Y<sub>2</sub>Ge<sub>2</sub>O<sub>7</sub> [#12]; HSE06+BSE; refractive index at 589 nm including excitonic effects: 1.916; vs expt.: Y2Ge2O7 (P41212): refractive index = 1.84